Simulation summary

r2SCAN + spin-orbit coupling predicts that CB electrons in trigonal AlSiTe3 [P-31m] has a peak thermoelectric power factor per relaxation time at 300 K of 13 ×10¹⁰ W/(m K² s), a peak thermoelectric power factor per relaxation time at 600 K of 39 ×10¹⁰ W/(m K² s) and a peak thermoelectric power factor per relaxation time at 900 K of 63 ×10¹⁰ W/(m K² s).
r2SCAN + spin-orbit coupling gives free holes in tetragonal ordered CuIn0.5Ga0.5Te2 [I-42m] (remark: The undoped crystal's own electrons and holes change the coefficient by 10 μV/K or more up to 10¹⁸ per cm³ at 300 K, up to 10¹⁹ at 600 K and up to 10²⁰ at 900 K, and the second set's often at heavier doping and lower temperature too. Those values, of which some even have their sign reversed, hang on the gap, and on giving electrons and holes the same relaxation time. r2SCAN usually makes a gap too narrow. HSE06 gives these bands a gap of 0.62 eV) a peak thermoelectric power factor per relaxation time at 300 K of 4.8 ×10¹⁰ W/(m K² s), a peak thermoelectric power factor per relaxation time at 600 K of 18 ×10¹⁰ W/(m K² s) and a peak thermoelectric power factor per relaxation time at 900 K of 39 ×10¹⁰ W/(m K² s).